Computed values

With r2SCAN, we obtain for O3-NaTiS2 (space group R-3m) a shear modulus of elasticity of 43.3 GPa, a modulus of elasticity of 106 GPa, a Poisson's ratio ν of 0.22, a ρ_calc of 3.05 g/cc, a bulk modulus B of 63.5 GPa and a universal anisotropy index A^U of 0.45.
With r2SCAN with HSE06 band edges, we obtain for Li on Sr's site in Sr2ZnO3 (space group Pnma) (site 4c at 0.22 0.25 0.95) (remark: further charges may be stable) a (-1/0) acceptor level above the valence band of 0.94 eV and a (-1/0) acceptor level below the conduction band of 3.35 eV.
With r2SCAN+U, we obtain for CuFe5O8 (space group F-43m) (at 600 K) a frequency at which the normalised accumulated lattice thermal conductivity for 100 nm crystallites reaches 50% of 70 cm-1 and a frequency at which the normalised accumulated lattice thermal conductivity for 100 nm crystallites reaches 90% of 262 cm-1.
With r2SCAN, we obtain for Y₈Si₁₁ (space group Imm2) an average Bader charge of Y of 1.54 e and an average Bader charge of Si of -1.12 e.
With r2SCAN with HSE06 band edges, we obtain for largely disordered LuRe/a-ZrO₂, with 7 interfacial O atoms per nm² (remark: a learned potential made the glass; doubtful) a barrier height ΦBp of 4.457 eV.
With PBEsol, we obtain for ordered V₂In₀.₅Al₀.₅C (space group P6̄m2) a lowest Γ-point phonon frequency excluding acoustic modes (imaginary reported as negative) of 83.77 cm-1, an e-ph resistivity at room temperature (I ∥ ab) of 16.71 μΩ-cm, a c-axis ρe-ph at room temperature of 40.92 μΩ-cm, an electron-phonon coupling constant λ of 0.269 and an electronic mean free path ℓ at room temperature of 6.450 nm.
Calculations on MnIrCo4 (space group F-43m) with SevenNet-l3i5 (machine-learned potential) yield a lowest Γ-point phonon frequency excluding acoustic modes (imaginary reported as negative) of -32.77 cm-1.
Calculations on α-Ti (space group P63/mmc) (+1% uniaxial strain along [11-20], other dimensions held) with AM05 yield a density of states N(E) averaged over approximately EF ± 0.2 eV of 1.150 states/eV per atom, an average band velocity magnitude at EF of 2.654 10⁵ m/s, an energy difference ΔE with respect to the unstrained lattice of 0.534 meV per atom and a stress along the uniaxial loading direction (positive for tension) of 1.808 GPa.
Calculations on Ni₄Co₂Ac₃B₆C₃ (space group I4/mmm) with PBEsol yield a shear modulus of elasticity of 74 GPa and a modulus of elasticity of 194 GPa.
With r2SCAN, we obtain for Mg2Ni3Sb (space group R-3m) a second-order elastic constant C11 of 191 GPa, a second-order elastic constant C12 of 65.8 GPa, a second-order elastic constant C13 of 80.5 GPa, a second-order elastic constant C33 of 251 GPa, a second-order elastic constant C44 of 57.7 GPa and a second-order elastic constant C14 of 15.2 GPa.
With r2SCAN, we obtain for VHfP (space group Pnma) a bulk modulus B0 of 195 GPa.
Calculations on Zn₃Pd (space group I4/mmm) with r2SCAN yield an electronic DOS at the Fermi energy of 0.20 per eV per atom.
Calculations on Sc₂PTe₂ (space group R3̄m) with r2SCAN+rVV10 yield a resistivity × MFP, worst axis of 79.6 ×10⁻¹⁶ Ω m².
Calculations on Y2Ir4Ge3Si (space group P-4m2) with r2SCAN yield an electric field gradient Vzz at Y of 2.43 ×10²¹ V/m², an asymmetry parameter of the electric field gradient at Y of 0.25 and an asymmetry parameter of the electric field gradient at Si of 0.00.
Calculations on AmFr₅O₆ (space group C2/m) with r2SCAN shifted to the HSE06 gap yield a calculated absorption edge offset above Eg of 0.17 eV, a direct absorption onset at α = 10 μm⁻¹ of 2.91 eV, an α_dir(589 nm) of 3.4 per μm and an ideal PCE at 0.5 μm absorber thickness (direct transitions only) of 9.0 %.
With r2SCAN, we obtain for RuCoFe₂ (space group Fm3̄m) a ρ_calc of 9.09 g/cc, an energy above the lowest-energy combination of other phases of 55 meV per atom, an atomisation energy per atom of 5.15 eV atom⁻¹ and a density of states at the Fermi level of 0.14 per eV per atom.